cubic Sr2RuInO6 (Fm-3m) by HSE12s (remark: not the ground state) -> calculated band gap Eg 2.98 eV
orthorhombic La2Rh4Bi3 (Cmce) by r²SCAN -> average interband ε₂ between 800 and 2500 nm 37
Ca2PI (R-3m), at 300 K by r²SCAN+rVV10 -> ω at 50% κph accumulation 60 cm^-1, ω at 90% κph accumulation 220 cm^-1
amorphous Si66Zr19La15 oxynitride with 35% N by r²SCAN+rVV10 (remark: a learned potential made the glass; this method failed its lab check; its conductivities tend to be low) -> kAF (T = 300 K) 0.795 W/m·K, thermal diffusivity α at 300 K 0.388 mm²/s